formula; space group; theory; result
CrNaO6Tc2; Cm; hybrid DFT (HSE06); "unit cell volume 269.8 Å³; number of atoms in the cell 20"
In2GaAlS4; I-4; PET-MAD-S 1.6 (machine-learned potential); "volume of the conventional unit cell 391.2 Å³; number of atoms in the cell 16; volume per atom 24.45 Å³"
Au3In5La2; Cmc2_1; DFT (r2SCAN); "unit-cell volume 960.4 Å³; number of atoms in the cell 40"
Zr5Sb3; P63/mcm; r2SCAN+rVV10; "conventional cell volume (16 atoms) 357.6 Å³; volume per atom 22.35 Å³"
Nb7Zr; Im-3m; DFT (r2SCAN); "volume of the unit cell (16 atoms) 296.6 Å³; volume per atom 18.54 Å³"
Th2Rh2Hg; P4/mbm; rev-vdW-DF2; unit cell volume (Z = 2) 224.7 Å³
C7H5Cl2NS; P2_1/c; r2SCAN+rVV10; "volume of the conventional unit cell 818.6 Å³; number of formula units Z 4"
Sc3GaO; Pm-3m; DFT (PBEsol); "unit cell volume 79.89 Å³; number of atoms in the cell 5"